DFT results

GFN1-xTB (tight binding) predicts that GeSiC (P-3m1) has a cell volume of 96.33 Å³ and a number of formula units Z of 2.
optB88-vdW gives Na4Au2SbAs (Amm2) a cell volume of 389.6 Å³ and a number of atoms in the cell of 16.
SevenNet-0 (machine-learned potential) gives CsLaGe2O6 (No. 123) a cell volume (10 atoms) of 122.7 Å³.
r2SCAN+rVV10 gives InSb2Se4Br (No. 12) a cell volume (Z = 4) of 886.7 Å³.
HSE06 gives Mg4CuGa (No. 97) a cell volume of 232.6 Å³ and a number of atoms in the cell of 12.
PET-MAD-S 1.6 (machine-learned potential) predicts that Sc2InSe (R3m) has a cell volume (hexagonal axes, 12 atoms) of 270.2 Å³.
PBEsol predicts that Sc9B3InSn2 (No. 164) has a cell volume of 294.6 Å³ and a number of atoms in the cell of 15.
r2SCAN+rVV10 predicts that C14H12N2O3 (P-1) has a cell volume of 544.4 Å³ and a number of formula units Z of 2.
HSE06 predicts that LiMgPdSn-type MnCoNiAl has a cell volume of 193.1 Å³ and a number of atoms in the cell of 16.
PET-MAD-S 1.6 (machine-learned potential) predicts that Mg4S2SeTe (R3m) has a cell volume (hexagonal axes) of 625.7 Å³, a number of atoms in the cell of 24 and a volume per atom of 26.07 Å³.
r2SCAN predicts that Fe3AlSi2 (No. 164) has a cell volume of 62.94 Å³, a number of formula units Z of 1 and a volume per atom of 10.49 Å³.
r2SCAN gives Pt5SnP (No. 123) a cell volume of 111.2 Å³ and a number of formula units Z of 1.